magnesium zinc sulfide (Mg2ZnS3) (space group Cc, #9), Eu-for-Zn substitution (Eu(Zn)), in the growth that favours it most by r2SCAN with HSE06 band edges => ΔEf(q = +1) with the Fermi energy at the VBM 0.16 eV, ΔEf(q = 0) with the Fermi energy at the VBM 1.44 eV, ΔEf(q = -1) with the Fermi energy at the VBM 5.99 eV
Ba2Ge2Te5 (space group Pna21), (100) surface, ending in 2 Te over Ba, from the bulk band edges by r2SCAN+rVV10 => surface electron affinity χ 3.4 eV
Y-Ni-Al compound Y4Ni3Al (space group Pmm2, #25), (0 0 1)-oriented surface, top layer Y, then Ni, Ni, Y and Y and, on the other side, top layer Y, then Ni by r2SCAN meta-GGA => average surface formation energy 0.96 J/m², mean direction-averaged surface stress (tensile positive) 1.6 N/m
m-HfO2, Y-Sn pair (Y(Hf)–Sn(Hf)) by r2SCAN meta-GGA => binding energy (Sn(Hf)⁰ + Y(Hf)⁻ ⇌ (Sn(Hf)-Y(Hf))⁻, isolated defects minus complex) 0.07 eV, binding energy (Sn(Hf)²⁻ + Y(Hf)⁻ ⇌ (Sn(Hf)-Y(Hf))³⁻, isolated defects minus complex) -0.35 eV
zirconium rhenium nitride (ZrReN2) (space group Pnma, #62), (0 1 0)-oriented surface by DFT (PBEsol) => surface energy γ 1.7 J/m²
platinum bismuth telluride (Pt3Bi5Te) (space group P2/m, #10) by r2SCAN+rVV10 => shortest Pt–Te bond length 2.68 angstrom, shortest Pt–Bi bond length 2.75 angstrom
CsPbO6I (space group P312), at 20 GPa by DFT (PBEsol) => lowest zone-centre optic mode frequency (negative when imaginary) -92.45 1/cm
chromium iron arsenide (CrFe3As3) (space group P2_1/m, #11) by r2SCAN+rVV10 => maximum local magnetic moment 2.80 Bohr magnetons, saturation magnetisation μ_0M_s 0.00 T, abs(P(EF)) 0.00 %, energetic preference for ferromagnetism over the lowest-lying alternative ordering -23 meV per magnetic atom
rhombohedral WS2, vanadium-for-W substitution, in the growth that favours it most by r2SCAN+rVV10 with HSE06 band edges => formation energy with the Fermi level at midgap -0.51 eV
cesium titanium sulfide (Cs6TiS4) (space group P6_3mc, #186) by r2SCAN+rVV10 => energy above the convex hull 32 meV/atom, cohesion energy 3.32 eV/atom, mass per unit volume 3.88 g/cm3
Sr2IrRhZn4 (space group Amm2), +3.38% shear strain between [001] and [100] by HISS => electronic density of states near the Fermi level (within about 0.2 eV) 0.414 states/eV per atom, energy relative to the unstrained structure 1.092 meV/atom, shear stress component 0.470 GPa
Lu(OH)3 (space group R-3) by r2SCAN shifted to the HSE06 gap => lowest photon energy with direct absorption coefficient α_dir ≥ 1 μm⁻¹ 6.71 eV, theoretical offset of the absorption onset above the band gap 0.12 eV, lowest photon energy with direct absorption coefficient α_dir ≥ 10 μm⁻¹ 8.39 eV, α_dir(589 nm) 0.00 per μm, ideal solar cell efficiency for a 0.5 μm thick absorber with direct absorption only 0.0 %
C12H16S2 (space group Pc, #7) by r2SCAN+rVV10 => density-of-states mass of conduction electrons 7.2 m_e, conduction band effective density of states Nc at room temperature 4.9e+20 cm^-3, splitting between the lowest and second-lowest conduction bands 0.00 eV, hole effective mass mh* 7.3 m_e, hole DOS effective mass 5.7 m_e, valence band effective density of states Nv at room temperature 3.4e+20 cm^-3
barium silver phosphide (Ba2AgP) (space group R-3m, #166) by r2SCAN+rVV10 => barium 5p occupation number per atom 6.0, mean energy of the filled barium 5p states measured from the valence band edge -12.73 eV, silver 4d occupation number per atom 10, mean energy of the filled silver 4d states measured from the valence band edge -3.94 eV, phosphorus 3p occupation number per atom 4.9, mean energy of the filled phosphorus 3p states measured from the valence band edge -0.38 eV
ruthenium silicide (Ru2Si) (space group P-62m, #189) by PBEsol+DMFT => maximum PM-phase persistent d-shell moment 0.169 Bohr magnetons, maximum equal-time d-shell moment 1.538 Bohr magnetons, mass enhancement m*/m 1.227
Mo-Co-Ir compound MoCo2Ir (space group Amm2, #38) by r2SCAN meta-GGA => elastic constant C44 138 GPa, elastic constant C55 117 GPa, elastic constant C66 122 GPa
Pm-3m LuMg(100) on I41md TaP(001) by r2SCAN+rVV10 => ΔΦ (LuMg relative to TaP) -1.31 eV
copper magnesium oxide (CuMg4O5) (space group C2/m, #12) by r2SCAN meta-GGA => density-of-states mass of conduction electrons 12 m_e, conduction band effective density of states Nc at room temperature 1.1e+21 cm^-3, energy offset of the next same-spin conduction band 0.00 eV, hole effective mass mh* 7.1 m_e, hole DOS effective mass 9.7 m_e, valence band effective density of states Nv at room temperature 7.6e+20 cm^-3
sodium barium rhodium oxide (NaBa3RhO6) (space group R-3c, #167) by HSE06 hybrid DFT => theoretical smallest valence-to-conduction band separation at the same k-point 1.34 eV
Sc-Ag-Zn-Al compound Sc4AgZnAl2 (space group R-3m, #166) by r2SCAN meta-GGA => mean Bader effective charge QB of Sc 1.41 e, mean Bader effective charge QB of Ag -1.48 e, mean Bader effective charge QB of Zn -1.24 e, mean Bader effective charge QB of Al -1.47 e
barium magnesium bismuth antimonide (Ba2MgBiSb) (space group Cmc2_1, #36) by r2SCAN+rVV10 => Ba phonon band center 79 1/cm, Mg phonon band center 193 1/cm, Bi phonon band center 69 1/cm, Sb phonon band center 95 1/cm
manganese silicide (Mn11Si5) (space group Pm-3m, #221) by r2SCAN meta-GGA => shortest Mn–Si bond length 2.40 angstrom, NN Mn–Mn separation 2.45 angstrom
Ti-Nb-Pt compound TiNbPt2 (space group P4/mmm, #123) by r2SCAN meta-GGA => Ti 3d contribution to N(EF) in states per eV per Ti atom 0.79, Nb 4d contribution to N(EF) in states per eV per Nb atom 0.87, Pt 5d contribution to N(EF) in states per eV per Pt atom 0.29
Mn3FeGe2F12 (space group C2), on the lattice of Mn3FeSn2F12 by rev-vdW-DF2+U => magnetic moment per atom 1.1 μB per atom